crystal & space group & case & theory & result \\
\hline
LiNb3O8 & C2/c & electrons & r²SCAN + SOC & Seebeck coefficient α for a doping density of 1e+18/cm³ at 900 K -740 uV/K; Seebeck coefficient α for a doping density of 1e+19/cm³ at 900 K -542 uV/K; Seebeck coefficient α for a doping density of 1e+20/cm³ at 900 K -344 uV/K; Seebeck coefficient α for a doping density of 1e+21/cm³ at 900 K -150 uV/K \\
IrFe14Cr & Cmmm & - & r2SCAN & net magnetic moment μ 2.18 Bohr magnetons per atom \\